orthorhombic LaTh2Ru3 (space group #59) by DFT (r2SCAN) => unit cell volume 540.5 Å³, number of formula units Z 4
tetragonal CaSc2TlC (space group #123) by DFT (r2SCAN) => volume of the unit cell 103.9 Å³, number of formula units Z 1
NaCl-type plutonium arsenide by SevenNet-0 (machine-learned potential) => conventional cell volume (8 atoms) 200.1 Å³
tetragonal Tl2Cu2TiS4 (space group #132) by DFT (r2SCAN) => cell volume (Z = 2) 399.2 Å³, volume per atom 22.18 Å³
rhombohedral Cd2Zn5S5Se2 (space group #160) by Stillinger-Weber (force field) => volume of the unit cell (hexagonal axes) 925.7 Å³, number of atoms in the cell 42
monoclinic Rb2Li2ThO4 (space group #12) by r2SCAN0 => cell volume 305.2 Å³, number of formula units Z 2, volume per atom 16.95 Å³
trigonal YFeZnGe2 (space group #156) by DFT (r2SCAN) => conventional cell volume 98.40 Å³, number of formula units Z 1, volume per atom 19.68 Å³
B19 WIr by DFT-PBEsol => unit-cell volume 58.84 Å³, number of atoms in the cell 4, volume per atom 14.71 Å³
orthorhombic Li4Ni9B6 (space group #21) by DFT-PBE => cell volume (Z = 2) 357.6 Å³
cubic PbCa3O4 (space group #221) by SCAN+rVV10 => unit cell volume 118.8 Å³, number of formula units Z 1, volume per atom 14.84 Å³
hexagonal zirconium nitride (space group #194) by DFT-PBE => unit-cell volume (4 atoms) 56.88 Å³
CsScCl3 (space group P63/mmc) by DFT-PBEsol => volume of the unit cell (10 atoms) 276.3 Å³, volume per atom 27.63 Å³
tetragonal manganese (space group #139) by PET-OMat-S (machine-learned potential) (remark: doubtful) => volume of the unit cell (2 atoms) 22.35 Å³
Cd3Hg2SSe4 (space group R3m) by SevenNet-l3i5 (machine-learned potential) => cell volume V (hexagonal axes) 886.2 Å³, number of formula units Z 3
triclinic C8H6N2O2S4 (space group #2) by rVV10 => cell volume V 267.4 Å³, number of formula units Z 1, volume per atom 12.15 Å³
tetragonal Be2Si5N8 (space group #111) by DFT (r2SCAN) => volume of the conventional unit cell 135.9 Å³, number of formula units Z 1